Computed values

[PBEsol] orthorhombic Al3 Ga1 In1 N5 (Imm2): lowest zone-center optical phonon frequency (negative if imaginary) = 106.0 cm-1, ⟨ε_∞⟩ = 5.552, direction-averaged CLTE at 300 K = 3.162 10⁻⁶/K, average Grüneisen parameter at 300 K = 0.724, isobaric heat capacity C_p at T = 300 K = 168.2 J/(mol K), entropy S at T = 298.15 K = 147.2 J/(mol K)
[r2SCAN+rVV10] triclinic Hg2 S6 Ta1 V2 (P-1): E above hull = 74 meV/atom, cohesive energy = 4.36 eV atom⁻¹, electronic DOS g(E_F) = 0.33 per eV per atom, band value of the electronic specific heat coefficient = 8.5 mJ/(mol K²), ρ = 5.81 g/cm³, formation energy with SOC = -0.881 eV atom⁻¹
[r2SCAN+U+rVV10] InCrF4 (C2/m): S_vib at 50 K = 23.4 J/(mol K), S_vib at 100 K = 58.2 J/(mol K), S_vib at 200 K = 117.6 J/(mol K), S_vib at 298 K = 164.4 J/(mol K), S_vib at 600 K = 259.2 J/(mol K), S_vib at 1000 K = 333.0 J/(mol K)
[r2SCAN] orthorhombic In5 Pd6 Sn1 (Cmmm): E above hull = 35 meV/atom, cohesive energy = 3.85 eV atom⁻¹, electronic DOS g(E_F) = 0.32 per eV per atom, band value of the electronic specific heat coefficient = 9.1 mJ/(mol K²), ρ = 10.46 g/cm³, formation energy with SOC = -0.522 eV atom⁻¹
[r2SCAN] orthorhombic Cs4 H10 Mg3 (Cmce): S_vib at 50 K = 68 J/(mol K), S_vib at 100 K = 146 J/(mol K), S_vib at 200 K = 258 J/(mol K), S_vib at 298 K = 348 J/(mol K), S_vib at 600 K = 563 J/(mol K), S_vib at 1000 K = 755 J/(mol K)
[r2SCAN] rhombohedral Co4 Fe1 Ga3 (R-3m): E above hull = 23 meV/atom, cohesive energy = 4.21 eV atom⁻¹, electronic DOS g(E_F) = 0.58 per eV per atom, band value of the electronic specific heat coefficient = 10.96 mJ/(mol K²), ρ = 8.92 g/cm³
[PBEsol+DMFT] orthorhombic Ir3 Ni5 (Cmmm): Sommerfeld constant = 29.928 mJ/(mol K²)
[r2SCAN] ZrTe (P-6m2): heat capacity at constant volume (50 K) = 14.6 J/(mol K), heat capacity at constant volume (100 K) = 33.8 J/(mol K), heat capacity at constant volume (200 K) = 44.8 J/(mol K), heat capacity at constant volume (298 K) = 47.6 J/(mol K), heat capacity at constant volume (600 K) = 49.2 J/(mol K), heat capacity at constant volume (1000 K) = 49.6 J/(mol K)
[r2SCAN] monoclinic Ag2 F8 Zn3 (C2/m): S_vib at 50 K = 56 J/(mol K), S_vib at 100 K = 140 J/(mol K), S_vib at 200 K = 289 J/(mol K), S_vib at 298 K = 398 J/(mol K), S_vib at 600 K = 611 J/(mol K), S_vib at 1000 K = 774 J/(mol K)
[r2SCAN+rVV10] In7AlSb8 (F-43m): volume V at T = 300 K = 34.09 Å^3/atom, theoretical density at a temperature of 300 K = 5.49 g/cm³, bulk modulus K_0 in the static approximation = 47 GPa, B(0 K) = 47 GPa, B(300 K) = 46 GPa, heat capacity C_p at 300 K = 386 J/(mol K)
[PBEsol+DMFT] Heusler ScCo₂Sn: Sommerfeld constant = 37.544 mJ/(mol K²)
[r2SCAN] orthorhombic Ga1 Pt1 Y1 (Pnma): S_vib at 50 K = 15.9 J/(mol K), S_vib at 100 K = 46.2 J/(mol K), S_vib at 200 K = 90.6 J/(mol K), S_vib at 298 K = 118.8 J/(mol K), S_vib at 600 K = 170.1 J/(mol K), S_vib at 1000 K = 208.2 J/(mol K)
[r2SCAN] Zr2CS (R3m): E above hull = 23 meV/atom, cohesive energy = 7.02 eV atom⁻¹, electronic DOS g(E_F) = 0.08 per eV per atom, band value of the electronic specific heat coefficient = 0.72 mJ/(mol K²), ρ = 6.07 g/cm³; vs experimental value: Zr2CS (P63/mmc): density = 6.2 g/cm³
[r2SCAN] orthorhombic Au6 Cu5 Mg1 (Immm): E above hull = 20 meV/atom, cohesive energy = 3.62 eV atom⁻¹, electronic DOS g(E_F) = 0.29 per eV per atom, band value of the electronic specific heat coefficient = 8.2 mJ/(mol K²), ρ = 14.13 g/cm³, formation energy with SOC = -0.160 eV atom⁻¹
[PBEsol+DMFT] hexagonal Ga1 La1 Pd1 (P-6m2): Sommerfeld constant = 4.593 mJ/(mol K²)
[r2SCAN] orthorhombic Au5 Pd6 Pt1 (Immm): E above hull = 30 meV/atom, cohesive energy = 4.02 eV atom⁻¹, electronic DOS g(E_F) = 0.91 per eV per atom, band value of the electronic specific heat coefficient = 25.7 mJ/(mol K²), ρ = 15.75 g/cm³, formation energy with SOC = -0.081 eV atom⁻¹
[r2SCAN+U] MnFeF5 (C2/c): S_vib at 50 K = 17.5 J/(mol K), S_vib at 100 K = 56.0 J/(mol K), S_vib at 200 K = 128.1 J/(mol K), S_vib at 298 K = 184.1 J/(mol K), S_vib at 600 K = 295.4 J/(mol K), S_vib at 1000 K = 382.2 J/(mol K)
[r2SCAN] rhombohedral Mn3 Ni1 Ta2 (R-3m): E above hull = 63 meV/atom, cohesive energy = 5.16 eV atom⁻¹, electronic DOS g(E_F) = 0.88 per eV per atom, band value of the electronic specific heat coefficient = 12.42 mJ/(mol K²), ρ = 11.61 g/cm³, formation energy with SOC = -0.126 eV atom⁻¹
[r2SCAN+rVV10] Li2ZnI4 (Pnma): heat capacity at constant volume (50 K) = 87.5 J/(mol K), heat capacity at constant volume (100 K) = 134.4 J/(mol K), heat capacity at constant volume (200 K) = 161.7 J/(mol K), heat capacity at constant volume (298 K) = 168.7 J/(mol K), heat capacity at constant volume (600 K) = 172.9 J/(mol K), heat capacity at constant volume (1000 K) = 174.3 J/(mol K)
[r2SCAN] AgAu6Bi (P4/mmm): E above hull = 73 meV/atom, cohesive energy = 3.17 eV atom⁻¹, electronic DOS g(E_F) = 0.30 per eV per atom, band value of the electronic specific heat coefficient = 5.68 mJ/(mol K²), ρ = 16.41 g/cm³, formation energy with SOC = 0.080 eV atom⁻¹
[r2SCAN+U] trigonal Mn2 O6 Ti1 (P-31m): S_vib at 50 K = 1.8 J/(mol K), S_vib at 100 K = 16.2 J/(mol K), S_vib at 200 K = 67.5 J/(mol K), S_vib at 298 K = 122.4 J/(mol K), S_vib at 600 K = 252.0 J/(mol K), S_vib at 1000 K = 360.0 J/(mol K)
[r2SCAN+rVV10] orthorhombic Ag1 In1 Te3 U1 (Cmcm): E above hull = 74 meV/atom, cohesive energy = 3.81 eV atom⁻¹, electronic DOS g(E_F) = 0.39 per eV per atom, band value of the electronic specific heat coefficient = 5.52 mJ/(mol K²), ρ = 7.55 g/cm³, formation energy with SOC = -0.589 eV atom⁻¹
[r2SCAN] orthorhombic GaVO₄ (gallium vanadate) (Cmcm): lowest zone-center optical phonon frequency (negative if imaginary) = 156.4 cm-1, direction-averaged CLTE at 300 K = 6.201 10⁻⁶/K, average Grüneisen parameter at 300 K = 0.766, isobaric heat capacity C_p at T = 300 K = 107.40 J/(mol K), entropy S at T = 298.15 K = 98.40 J/(mol K)
[r2SCAN+rVV10] amorphous Si60Al40 oxynitride with 32% N (remark: a learned potential made the glass): S_vib(300 K) = 1.50 k_B per atom, vibrational zero-point energy = 102 meV/atom